DFT results

orthorhombic K2ZnVO4 (Cmc2_1); PBE+U (remark: another spin order may be lower); net magnetic moment: 1.00 μB/formula unit
MgTe (Pa-3); r²SCAN+rVV10; net magnetic moment: 0.00 μB/formula unit
orthorhombic InAsSe3 (Cmc2_1); HSE06+D3; net magnetic moment: 0.00 μB/formula unit
rhombohedral Sb2ScFeO6 (R3m); PBEsol (remark: not the ground state); net magnetic moment: 5.0 μB/formula unit
monoclinic Zr5TiMo12O47Se (Cm); r²SCAN+rVV10; net magnetic moment: 0.00 μB/formula unit
rhombohedral Y2S3 (R-3c); r²SCAN+rVV10; net magnetic moment: 0.00 μB/formula unit
cubic ScMg2Ag (Fm-3m); r2SCAN; net magnetic moment: 0.00 μB/formula unit
orthorhombic WF6 (Pnma); r²SCAN+rVV10; net magnetic moment: 0.00 μB/formula unit
LiCu6 (R-3); r2SCAN; net magnetic moment: 0.00 μB/formula unit
tetragonal AuBe15Ge16P32 (P-4); r2SCAN; net magnetic moment: 0.00 μB/formula unit
orthorhombic Cu7O3 (Pmmm); r2SCAN; net magnetic moment: 0.00 μB/formula unit
tetragonal Mn3RhIr12 (P4/mmm); r2SCAN; net magnetic moment: 0.00 μB/formula unit
tetragonal CuZn2AlS4 (I-4); HSE06; net magnetic moment: 0.00 μB/formula unit
cubic Li2AgIn (F-43m); r2SCAN; net magnetic moment: 0.00 μB/formula unit
cubic LaMgAg2 (Fm-3m); r2SCAN; net magnetic moment: 0.00 μB/formula unit
NpSeBr9 (P21/m); r²SCAN+rVV10; net magnetic moment: 2.00 μB/formula unit
Tl3Np2ZrS6 (C2/m); r²SCAN+rVV10; net magnetic moment: 9.0 μB/formula unit
rhombohedral CrPd3 (R-3m); PBE (remark: not the ground state; doubtful); net magnetic moment: 1.23 μB/formula unit
tetragonal Y2GaS (I4_1/amd); r²SCAN+rVV10; net magnetic moment: 0.00 μB/formula unit
orthorhombic InS (Cmc2_1); HSE06; net magnetic moment: 0.00 μB/formula unit
orthorhombic Fe2OF4 (Amm2); r²SCAN+U; net magnetic moment: 0.00 μB/formula unit
orthorhombic B6As (Pmna); r2SCAN; net magnetic moment: 0.00 μB/formula unit
Ca2Mn2O5 (Pbam); r²SCAN+U; net magnetic moment: 0.00 μB/formula unit
tetragonal NbMo4As4 (I4/m); r2SCAN; net magnetic moment: 0.00 μB/formula unit